Computed values

Sc3GaTe6 (space group Cmc21) / r2SCAN+rVV10 / distance to the next valence band: 0.21 eV
Co2F5 (space group Cc) / r2SCAN+U / electron mass (along b): 48 m_e